First-principles data

PBEsol predicts that KSrGeO3F in P-6m2 has a unit cell volume of 132.7 Å³ and a number of formula units Z of 1. MACE-MPA-0 (machine-learned potential) predicts that UIrGa5 in P4/mmm has a unit cell volume of 129.2 Å³ and a number of formula units Z of 1. PBEsol predicts that In2GaN2Sb in P3m1 has a unit cell volume (6 atoms) of 110.0 Å³. PET-OMat-S (machine-learned potential) gives ScNi5 in F-43m a unit cell volume (Z = 4) of 297.0 Å³ and a volume per atom of 12.37 Å³. r2SCAN gives Hf in Fm-3m a unit cell volume (4 atoms) of 89.72 Å³ and a volume per atom of 22.43 Å³. PBEsol predicts that Nb4BC7 in P-6m2 has a unit cell volume (Z = 1) of 106.5 Å³ and a volume per atom of 8.874 Å³. r2SCAN predicts that WFePt4 in P4/mmm has a unit cell volume (Z = 1) of 89.10 Å³. revTPSS predicts that CsRbSnI6 in F-43m has a unit cell volume of 1645 Å³ and a number of formula units Z of 4.